Calculated properties

SrPdPtAs₂ (space group P2₁/c) / r2SCAN+rVV10, harmonic / highest phonon by r2SCAN with dispersion forces: 232 cm⁻¹ / vibrational entropy at 298 K by r2SCAN with dispersion forces: 202.5 J/(mol K) / frequency of the most imaginary phonon by r2SCAN with dispersion forces (negative, or 0 if there is none): 0 cm⁻¹ / root-mean-square displacement of Pt along one axis at 0 K by r2SCAN with dispersion forces: 0.03573 Å / mean force constant of Pt by r2SCAN: 96 N/m / root-mean-square displacement of Pt along one axis at 298 K by r2SCAN: 0.099 Å
SrPtSn (space group Pnma) / r2SCAN+rVV10, harmonic / highest phonon by r2SCAN with dispersion forces: 175 cm⁻¹ / vibrational entropy at 298 K by r2SCAN with dispersion forces: 129.9 J/(mol K) / frequency of the most imaginary phonon by r2SCAN with dispersion forces (negative, or 0 if there is none): 0 cm⁻¹ / root-mean-square displacement of Pt along one axis at 0 K by r2SCAN with dispersion forces: 0.03475 Å / mean force constant of Pt by r2SCAN: 85 N/m / root-mean-square displacement of Pt along one axis at 298 K by r2SCAN: 0.093 Å
TlTeF₅ (space group Pnma) / r2SCAN+rVV10, harmonic / highest phonon by r2SCAN with dispersion forces: 598 cm⁻¹ / vibrational entropy at 298 K by r2SCAN with dispersion forces: 235.9 J/(mol K) / frequency of the most imaginary phonon by r2SCAN with dispersion forces (negative, or 0 if there is none): 0 cm⁻¹